First-principles data

Q: What does r2SCAN give for monoclinic BaLaCdTaO₆ in Cm, no. 8?
A: The closest Ta–O contact distance is 1.94 Å, the closest Cd–O contact distance is 2.27 Å, the closest La–O contact distance is 2.41 Å and the closest Ba–O contact distance is 2.57 Å.

Task: estimate the r2SCAN result for tetragonal SrAgTeF in P4/nmm, no. 129.
Answer: max. polar LO freq. 340 cm^-1

Task: estimate the r²SCAN+rVV10 result for amorphous Al₂O₃-Y₂O₃-SrO (28.1 mol% Y₂O₃ and 24.6 mol% SrO, balance Al₂O₃) (remark: a learned potential made the glass).
Answer: electronic dielectric constant 3.14 and relative permittivity ε_r (static) 11.6

Task: estimate the r²SCAN+rVV10 result for monoclinic RaPtCl₅ in C2/c, no. 15.
Answer: splitting between the top valence band and the next same-spin band 0.00 eV